Simulation summary

* Fm-3m Al(100) on Fm-3m KBr(100): r2SCAN+rVV10 (remark: this method failed a lab check: work of separation) work of interfacial separation 0.227 J/m^2